First-principles data

At the r²SCAN shifted to the HSE06 gap level, trigonal BaO6PdRh (space group P312, no. 149) shows a refractive index at 589 nm (across c) of 0.82 and a refractive index at 589 nm (along c) of 2.19.
At the r²SCAN level, a (11-21)-oriented surface of hexagonal LaPdTl (space group P-62m, no. 189) (terminated by a half layer of PdTl over La) shows a work function of 3.4 eV.
At the r²SCAN level, hexagonal Ca6MnN5 (space group P6_3/mcm, no. 193) (at 600 K) shows a lattice thermal conductivity within one 100 nm grain (a) of 2.2 W/(m K), a lattice thermal conductivity within one 100 nm grain (b) of 2.2 W/(m K) and a lattice thermal conductivity within one 100 nm grain (c) of 2.3 W/(m K).
At the r²SCAN level, tetragonal AlCr3Ni12 (space group P4/mmm, no. 123) (remark: metallic, and in good metals electrons carry most of the heat) shows a bulk over shear modulus of 2.00, a longitudinal sound speed of 6.23 km/s, a transverse sound speed of 3.41 km/s, a mean sound speed of 3.80 km/s, a Debye temperature of 510 K and a minimum lattice thermal conductivity of 1.5 W/(m K).
According to r²SCAN, a neutral Ba vacancy in BaZnTe2O7 (space group Ama2) (Ba-rich) has a unrelaxed formation energy of 11.72 eV.
According to PBEsol+DMFT, tetragonal Ta8V (space group I4/mmm, no. 139) (on the lattice of VMo8) has a largest lasting moment of a d shell in the paramagnet of 0.336 μB, a largest instantaneous moment of a d shell of 1.851 μB and a mass enhancement of the quasiparticles of 1.064.
At the r²SCAN+U level, triclinic O4TiV2 (space group P-1, no. 2) shows a bulk modulus of 166 GPa.
At the MACE-MPA-0 (machine-learned potential) level, monoclinic HfP4Sr2Zr (space group P2/m, no. 10) shows a bulk modulus of 80 GPa.
According to r²SCAN+rVV10, monoclinic Cl8NpPu2 (space group C2/m, no. 12) has a largest spin moment within a sphere of 5.14 μB.
According to r²SCAN, tetragonal PtRhTa2 (space group I4/mmm, no. 139) has a states at the Fermi level per eV per atom of its element (Ta 5d) of 0.83, a states at the Fermi level per eV per atom of its element (Rh 4d) of 0.33 and a states at the Fermi level per eV per atom of its element (Pt 5d) of 0.18.
At the r²SCAN level, rhombohedral NaO12P3Ti2 (space group R-3c, no. 167) shows an energy above hull of 0.0 meV/atom, a cohesive energy of 5.82 eV/atom and a density of 2.93 g/cm³.
According to r²SCAN, monoclinic KO7P2Yb (space group P2_1/c, no. 14) has an electrons per atom (filled shells, P 3p) of 1.1, a band centre from the valence band top (filled shells, P 3p) of -5.44 eV, an electrons per atom (filled shells, O 2p) of 5.0 and a band centre from the valence band top (filled shells, O 2p) of -3.04 eV.
At the r²SCAN with HSE06 band edges level, interstitial O in AgTaO3 (space group R-3c) (in equilibrium with the phases into which the crystal would decompose) shows a formation energy with Fermi level in mid gap of 1.80 eV.
At the MACE-MPA-0+D3(BJ) (machine-learned potential) level, tetragonal BCuHg2S4 (space group I-4, no. 82) shows a shear modulus (Hill average) of 21.91 GPa, a Young's modulus (Hill average) of 60.29 GPa, an elastic constant C11 of 107.6 GPa, an elastic constant C12 of 77.91 GPa, an elastic constant C13 of 72.09 GPa and an elastic constant C33 of 83.57 GPa.
According to r²SCAN, tetragonal N4SrWZn2 (space group I-42m, no. 121) has a largest Pockels coefficient of 4.66 pm/V, a largest n3r of 75.9 pm/V and a largest n3r over the permittivity along the field of 4.37 pm/V.
At the r²SCAN level, tetragonal CaGaGePt2 (space group P4/nmm, no. 129) shows a plasma frequency of 4.92 eV, a rms Fermi velocity of 5.62 ×10⁵ m/s, a resistivity times mean free path of 12.0 ×10⁻¹⁶ Ω m², a lowest plasma frequency of 3.59 eV, a highest plasma frequency of 5.46 eV and a resistivity times mean free path along best axis of 9.41 ×10⁻¹⁶ Ω m².
At the HSE06 + SOC level, electrons in ScPtP (space group Pnma) shows a Seebeck coefficient at 600 K (doping 1e+18 per cm³) of -16 μV/K, a Seebeck coefficient at 600 K (doping 1e+19 per cm³) of -17 μV/K, a Seebeck coefficient at 600 K (doping 1e+20 per cm³) of -28 μV/K and a Seebeck coefficient at 600 K (doping 1e+21 per cm³) of -31 μV/K.
At the r²SCAN level, monoclinic S2Sc6SeTe3 (space group C2/m, no. 12) shows an interband ε2 (0.5 eV) of 37, an interband ε2 (0.75 eV) of 27, an interband ε2 (1 eV) of 16, an interband ε2 (1.25 eV) of 11, an interband ε2 (1.5 eV) of 12 and an interband ε2 (2 eV) of 12.
According to GGA-PBEsol, Mg2ZnO3 (space group Immm) has a lowest optical phonon at the zone centre (negative if imaginary) of 156.5 cm⁻¹, a mean electronic relative permittivity of 3.866 and a long-wavelength refractive index (mean over directions) of 1.966.
According to r²SCAN+rVV10, triclinic C30H30ClNO6S (space group P1, no. 1) has an electron mass (at 5° from c) of 5.6 m_e.
According to r²SCAN, cubic AlCo2Zn (space group Fm-3m, no. 225) has a density of 7.60 g/cm³, a cohesive energy of 3.83 eV/atom and a states at Fermi level of 0.313 per eV per atom.
According to r²SCAN, LaYRu4P4 (space group P4/mmm) has an interband ε2 (3 eV) of 12 and an interband ε2 (5 eV) of 10.
At the r²SCAN level, orthorhombic BaIn2O4 (space group Pnma, no. 62) (at 300 K) shows a frequency below which heat is carried in 100 nm grains (50%) of 84 cm-1 and a frequency below which heat is carried in 100 nm grains (90%) of 167 cm-1.
At the r²SCAN+U level, monoclinic NiO8Ru2Sr (space group C2/m, no. 12) shows a volume of 15 Å³ per atom.
At the r²SCAN level, monoclinic MgPb2Se4Sn (space group C2/m, no. 12) shows a volume of 27 Å³ per atom.
At the HSE level, interstitial O (O_i) diffusion in 3C-CSi (neutral) (remark: r2SCAN's barrier changed by +0.33 eV from the smaller supercell to the larger, so it may not be converged in the cell's size; r2SCAN's value in the smaller cell, where this and the later corrections are taken, differs from the larger cell's by 0.26 eV; this method missed its lab check) shows a migration barrier (in all three dimensions) of 3.13 eV.
At the r²SCAN+U level, trigonal Ni10O17Re2 (space group P-3, no. 147) shows a density of 6.15 g/cm³ and an energy above competing phases of 72 meV/atom.
At the r²SCAN+U level, trigonal BaO6PuRh (space group P-31c, no. 163) shows a volume of 16 Å³ per atom.
At the r²SCAN level, tetragonal HfMn5Nb4 (space group P4/mmm, no. 123) shows a plasma frequency of 4.51 eV, a rms Fermi velocity of 5.97 ×10⁵ m/s, a resistivity times mean free path of 15.6 ×10⁻¹⁶ Ω m², a lowest plasma frequency of 4.02 eV, a highest plasma frequency of 4.74 eV and a resistivity times mean free path along best axis of 14.6 ×10⁻¹⁶ Ω m².
According to r²SCAN, tetragonal CdCs2F4 (space group I4/mmm, no. 139) has a formation energy of -2.8 eV per atom.
According to r²SCAN, a (100)-oriented surface of monoclinic Co4Fe5Ge (space group C2/m, no. 12) (17.2 Å film) has a density of states within about 0.2 eV of the Fermi level of 0.402 states/eV per atom, a spin polarisation near the Fermi level of -31.42 % and a largest spin moment on one atom of 3.177 μB.
According to r²SCAN+rVV10, CoSeCl (space group C2/m) has a calculated band gap of 1.1 eV.